formula & symmetry & system & theory & surface energy [J/m2] \\
\hline
FeB-type YPt & Pnma & (102) surface & r2SCAN+rVV10 & 1.5 \\
Cu₂ZnSnTe₂Se₂ & #5 & (110) slab & r2SCAN+rVV10 & 0.5 \\
ScInS₂ & #194 & (0001) slab, outermost layer half a layer of In, subsurface S & r2SCAN & 0.1 \\
Ti₃Ni₄Ga₂ & #164 & (01-12) slab, spin-paired calculation & r2SCAN & 2.1 \\
AgVN₂ & #122 & (101) slab & r2SCAN & 1.6 \\
TiWN₂ & #194 & (10-12) slab & r2SCAN & 1.6 \\
CePdAs & #194 & (11-24) slab & r2SCAN & 1.1 \\
Au7CdAl2 & I4/mmm & (001) surface & r2SCAN & 1.0 \\